Simulation summary

r²SCAN predicts that Sr2SnNbO6 [P4/mmm] has a unit-cell volume (Z = 1) of 134.2 Å³ and a volume per atom of 13.42 Å³.

r²SCAN gives Ga5Sb4P [I-4] a unit cell volume of 537.0 Å³, a number of atoms in the cell of 20 and a volume per atom of 26.85 Å³.

r²SCAN gives NiPdAs6 (nickel palladium arsenide) [C2/m, No. 12] a unit cell volume of 617.6 Å³, a number of atoms in the cell of 32 and a volume per atom of 19.30 Å³.

MACE-MPA-0 (machine-learned potential) gives Ga2MgSe2Te2 [C2, No. 5] a unit cell volume (Z = 2) of 418.8 Å³ and a volume per atom of 29.91 Å³.

r²SCAN gives CsTmO2 [R-3m] a cell volume (hexagonal axes, Z = 3) of 213.2 Å³ and a volume per atom of 17.77 Å³.

r2SCAN+rVV10 gives Na2ScPaTe4 [P2/m] a unit cell volume (8 atoms) of 240.4 Å³.

r²SCAN predicts that NbNiSi (niobium nickel silicide) [Pnma, No. 62] has a unit cell volume (Z = 4) of 160.7 Å³.

PET-OMATPES (a learned potential that was trained on r2SCAN), at its own relaxed structure and not DFT's predicts that B20 GaPd has a unit-cell volume of 118.2 Å³ and a number of atoms in the cell of 8.

LDA predicts that IrO2 [P42/mnm] has a cell volume V of 61.59 Å³ and a number of formula units Z of 2.

SevenNet-l3i5 (machine-learned potential) gives CaGeO3 [R-3c, No. 167] a cell volume V (hexagonal axes, Z = 6) of 449.4 Å³ and a volume per atom of 14.98 Å³.

r²SCAN predicts that Rh2P (rhodium phosphide) [Fm-3m, No. 225] has a volume of the unit cell of 169.4 Å³ and a number of atoms in the cell of 12.

optB88-vdW gives Al2Ni3As (aluminum nickel arsenide) [R-3m, No. 166] a cell volume (hexagonal axes, 18 atoms) of 235.4 Å³.

HISS gives the Hf-Ta-Nb compound HfTa2Nb2 [P-1, No. 2] a volume of the conventional unit cell (5 atoms) of 94.44 Å³ and a volume per atom of 18.89 Å³.

r²SCAN predicts that SrMoO3 (strontium molybdenum oxide) [P63/mmc, No. 194] has a conventional cell volume of 385.2 Å³ and a number of formula units Z of 6.

rMS-RPBEl gives Ti2Co3Si (titanium cobalt silicide) [P63/mmc, No. 194] a unit-cell volume (Z = 2) of 145.8 Å³.

MACE-MPA-0 (machine-learned potential) predicts that ZnSnO3 [C2/m] has a volume of the unit cell (Z = 4) of 255.1 Å³ and a volume per atom of 12.76 Å³.

r²SCAN gives YRh3Tl2 [C2/m] a unit cell volume of 217.2 Å³, a number of atoms in the cell of 12 and a volume per atom of 18.10 Å³.

LDA gives Ni2B [I4/mcm] a unit cell volume (Z = 4) of 98.87 Å³.

PET-OMAD-S (machine-learned potential) gives ZrTiSi2 [Pmmn] a conventional cell volume of 129.8 Å³ and a number of atoms in the cell of 8.

PBEsol gives Au2CdSiS3Se [Cm] a unit cell volume of 347.5 Å³, a number of formula units Z of 2 and a volume per atom of 21.72 Å³.

OFR2 predicts that the Ba-Mg-Cd-Ga compound BaMg2CdGa [I4mm, No. 107] has a volume of the conventional unit cell (10 atoms) of 266.1 Å³.

r2SCAN+rVV10 gives WMoS4 (tungsten molybdenum sulfide) [Cm, No. 8] a conventional cell volume (12 atoms) of 217.0 Å³ and a volume per atom of 18.08 Å³.

r²SCAN gives Ti3Cu2Al [P4/mmm] a unit cell volume of 89.22 Å³ and a number of formula units Z of 1.

r²SCAN gives SrCaIr2N2 (strontium calcium iridium nitride) [P-4m2, No. 115] a unit cell volume of 105.3 Å³ and a number of formula units Z of 1.